When HfCoH₆ (space group F4̄3m) is calculated with r2SCAN meta-GGA, the unit-cell volume is 232.6 Å³, the number of formula units Z is 4 and the volume per atom is 7.270 Å³. When CdHgO2 (space group P3m1) is calculated with PET-OMat-S (machine-learned potential), the unit-cell volume is 143.0 Å³ and the number of formula units Z is 2. We ran DFT (PBE) on Ga₂Al₂PSb₃ (space group P4̄m2) and found that its unit cell volume (8 atoms) is 222.7 Å³. When LiY₂AuO₂Te₂ (space group P4̄m2) is calculated with DFT-LDA, the unit cell volume is 149.2 Å³ and the number of formula units Z is 1.